Ba2PtAu in Amm2, no. 38, external pressure of 6 GPa by r2SCAN meta-GGA → frequency of the lowest Γ-point optical mode (negative values denote imaginary frequencies) 55.55 cm⁻¹
AuAg4Zn4 in I4/mmm, no. 139 by DFT-LDA → electronic density of states near the Fermi level (within about 0.2 eV) 0.288 states/eV per atom